Calculated properties

We ran LDA on AlIn3As4 (P-43m) and found that its unit cell volume is 207.3 Å³ and its number of formula units Z is 1.
When W2Sn2S7Se (Pm) is calculated with r2SCAN+D3(BJ), the unit cell volume (12 atoms) is 254.3 Å³ and the volume per atom is 21.19 Å³.